First-principles data

Hole transport in beta-ruthenium tetraphosphide in P-1 was studied in r²SCAN+SOC (remark: The undoped crystal's own electrons and holes change the coefficient by 10 μV/K or more up to 10¹⁸ per cm³ at 900 K, and the second set's often at heavier doping and lower temperature too. Those values hang on the gap, and on giving electrons and holes the same relaxation time. r2SCAN usually makes a gap too narrow. HSE06 gives these bands a gap of 1.92 eV), where its Seebeck coefficient (1e+18 cm⁻³ doping, 900 K) equals 731 uV/K, its Seebeck coefficient (1e+19 cm⁻³ doping, 900 K) equals 550 uV/K, its Seebeck coefficient (1e+20 cm⁻³ doping, 900 K) equals 353 uV/K and its Seebeck coefficient (1e+21 cm⁻³ doping, 900 K) equals 163 uV/K. Within HSE06+SOC, electron carriers in rhombohedral InAlSb2 in R3m is found to have a Seebeck coefficient (1e+18 cm⁻³ doping, 900 K) of -567 uV/K, a Seebeck coefficient (1e+19 cm⁻³ doping, 900 K) of -379 uV/K, a Seebeck coefficient (1e+20 cm⁻³ doping, 900 K) of -210 uV/K and a Seebeck coefficient (1e+21 cm⁻³ doping, 900 K) of -99 uV/K. Within r²SCAN+SOC, hole transport in alpha-sodium hexafluoroarsenate(V) (remark: The holes are so heavy that they may hop rather than move in bands, which the calculation assumes) is found to have a Seebeck coefficient (1e+18 cm⁻³ doping, 900 K) of 987 uV/K, a Seebeck coefficient (1e+19 cm⁻³ doping, 900 K) of 790 uV/K, a Seebeck coefficient (1e+20 cm⁻³ doping, 900 K) of 592 uV/K and a Seebeck coefficient (1e+21 cm⁻³ doping, 900 K) of 393 uV/K. Electron carriers in marcasite iron disulphide in Pnnm was studied in HSE06+SOC, where its Seebeck coefficient (1e+18 cm⁻³ doping, 900 K) equals -709 uV/K, its Seebeck coefficient (1e+19 cm⁻³ doping, 900 K) equals -511 uV/K, its Seebeck coefficient (1e+20 cm⁻³ doping, 900 K) equals -318 uV/K and its Seebeck coefficient (1e+21 cm⁻³ doping, 900 K) equals -165 uV/K.